Computed values

At the DFT-PBEsol level, Gd$_{2}$BiO$_{2}$ in Fmmm, no. 69 shows a unit-cell volume of 404.3 Å³, a number of formula units Z of 4 and a volume per atom of 20.21 Å³.

According to r²SCAN+rVV10, Pb$_{6}$S$_{5}$ in C2/m, no. 12 has a cell volume V (Z = 2) of 599.3 Å³.